In₄Cu₃Sr₈N₅ (Immm) by r2SCAN => electronic DOS at the Fermi energy 0.15 per eV per atom
TiPb₄O₆ (Cc) by r2SCAN => highest linear electro-optical (Pockels) coefficient 5.93 pm/V, maximum electro-optic figure of merit n³r 71.0 pm/V, maximum n³r/ε with ε along the applied field 2.76 pm/V
MgBi₄O₈ (P-1) by r2SCAN (remark: without LO-TO splitting) => highest Γ-point phonon frequency 557 cm^-1
IrNi₃Se₈(01-12) (R-3) by r2SCAN => γ_surf 0.52 J/m2
InHf2ZrS6 (P-31m) by r2SCAN+rVV10 => enthalpy of formation -1.59 eV atom⁻¹
HgCu₂O₄ (I4₁/a) by r2SCAN => specific heat (300 K) 0.350 kJ/(kg K)
Nb2W3Mo2 (R-3m) by r2SCAN => ħω_ph at 50% of cumulative ρ(77 K) 20 meV
Sr₄As₂ClBr (P2/m), -1% biaxial strain parallel to (100) by r2SCAN => lowest optical phonon frequency at Γ (imaginary shown as negative) 55.78 cm^-1, one-third of the trace of the high-frequency dielectric tensor 5.078, directionally averaged long-wavelength refractive index 2.253
CsCl-type HgLi (Pm-3m) by r2SCAN => closest Li–Hg contact distance 2.86 angstrom
MgBaAs₂ (I4/mmm) by r2SCAN+rVV10 => Drude plasma frequency 3.57 eV, v_F,rms 7.15 ×10⁵ m/s, ρ_0 × λ 45.1 ×10⁻¹⁶ Ω m², Drude plasma energy (maximum over directions) 4.37 eV, figure of merit ρλ along the optimal transport axis 30.3 ×10⁻¹⁶ Ω m²
NbZrMnO₆ (P4₂nm) by r2SCAN+U => energy above the convex hull 55 meV atom⁻¹, density ρ 5.25 g/cm³
NbH₂P₂O₆ (P-1) by r2SCAN+rVV10 => E_exf per unit area 16.9 meV Å⁻², E_exfol/atom 37 meV atom⁻¹, monolayer ionization potential 3.60 eV, depth of the monolayer conduction band minimum below the vacuum level 2.97 eV